Simulation summary

compound; space group; functional; total energy with respect to the face-centered cubic phase [meV atom⁻¹]
Xe; Fmmm; PET-OMat-S+D3(BJ) (machine-learned potential); 14.31